{"formula": "Rb3Zn4InF12", "sg": "No. 229", "xc": "r2SCAN+rVV10", "magnetic moment per formula unit [μB]": 0.00}
{"formula": "Mn4CrO8", "sg": "No. 12", "xc": "r2SCAN+U", "total magnetic moment [μB/formula unit]": 0.00}
{"formula": "Ca2ErTaO6", "sg": "Pc", "xc": "r2SCAN", "remark": "4f moments left out", "net moment per formula unit [μB]": 0.00}
{"formula": "Ti6MnAl3", "sg": "No. 11", "xc": "r2SCAN", "magnetic moment [μB per formula unit]": 0.00}
{"formula": "Sr7AuSc16Se32", "sg": "No. 12", "xc": "HSEsol", "total magnetic moment [μB per formula unit]": 0.00}
{"formula": "Nb2NiB2", "sg": "No. 127", "xc": "r2SCAN", "total spin moment [μB/formula unit]": 0.00}
{"formula": "gallium phosphite", "sg": "No. 176", "xc": "r2SCAN", "magnetic moment per formula unit [μB]": 0.00}
{"formula": "Zr3Cu5Al6", "sg": "No. 59", "xc": "r2SCAN", "total magnetic moment [μB/formula unit]": 0.6}
{"formula": "half-Heusler TiPdSn", "sg": "F-43m", "xc": "r2SCAN", "net magnetic moment [μB/formula unit]": 0.00}
{"formula": "Cs2BaNpF8", "sg": "I-4m2", "xc": "r2SCAN+U", "magnetic moment [μB/formula unit]": 3.0}
{"formula": "NaFeSn3O8", "sg": "Cm", "xc": "r2SCAN", "total magnetic moment per formula unit [μB]": 0.00}
{"formula": "LaIn(BO3)2", "sg": "No. 148", "xc": "r2SCAN", "total magnetic moment [μB/formula unit]": 0.00}
{"formula": "K3GaAl8", "sg": "No. 119", "xc": "r2SCAN", "total magnetic moment [μB per formula unit]": 0.00}
{"formula": "inverse spinel cobalt gallate", "sg": "No. 74", "xc": "RPBE", "remark": "in its own antiferromagnetic order", "total spin moment per formula unit [μB]": 0.00}
{"formula": "SnP2S6", "sg": "No. 146", "xc": "optB86b-vdW", "net moment [μB/formula unit]": 0.00}
{"formula": "LaYCu4O8", "sg": "No. 82", "xc": "HSE06", "remark": "another spin order may be lower", "total spin moment [μB per formula unit]": 2.00}
{"formula": "MoMn2Al", "sg": "No. 225", "xc": "vdW-DF2", "magnetic moment [μB per formula unit]": 1.01}
{"formula": "RbLuHfO4", "sg": "No. 160", "xc": "HSEsol", "total spin moment [μB per formula unit]": 0.00}
{"formula": "Li10Zn8N9", "sg": "No. 157", "xc": "r2SCAN", "total magnetic moment [μB/formula unit]": 0.00}
{"formula": "AlSi2C2N", "sg": "No. 186", "xc": "r2SCAN", "magnetic moment [μB per formula unit]": 0.00}
{"formula": "wurtsalt ZnZrN2", "xc": "r2SCANh", "net magnetic moment [μB per formula unit]": 0.00}
{"formula": "D03 Fe3Ga", "xc": "WC", "magnetic moment [μB per formula unit]": 5.85}
{"formula": "wurtzite aluminum antimonide", "sg": "No. 186", "xc": "r2SCAN+rVV10", "total spin moment [μB/formula unit]": 0.00}
{"formula": "CaMgBeN2", "sg": "No. 14", "xc": "r2SCAN", "net magnetic moment [μB per formula unit]": 0.00}
{"formula": "PdCo2PtSn2", "sg": "No. 156", "xc": "PBEsol", "remark": "another spin order may be lower", "magnetic moment [μB/formula unit]": 1.78}
{"formula": "MgGdAg", "sg": "No. 189", "xc": "PBEsol", "remark": "not the ground state", "magnetic moment [μB per formula unit]": 7.37}
{"formula": "HfTaMo4", "sg": "F-43m", "xc": "PBE", "total magnetic moment per formula unit [μB]": 0.00}
{"formula": "AlB4", "sg": "No. 191", "xc": "r2SCAN", "magnetic moment per formula unit [μB]": 0.00}
{"formula": "AsTe", "sg": "No. 225", "xc": "r2SCAN+rVV10", "total spin moment [μB per formula unit]": 0.00}
{"formula": "Sc3SeS2", "sg": "Immm", "xc": "PBEsol", "magnetic moment [μB/formula unit]": 0.00}
{"formula": "C14 HfFe2", "sg": "P63/mmc", "xc": "r2SCAN", "net magnetic moment [μB per formula unit]": 3.68}
{"formula": "LaMoBO6", "sg": "No. 4", "xc": "r2SCAN+rVV10", "magnetic moment [μB per formula unit]": 0.00}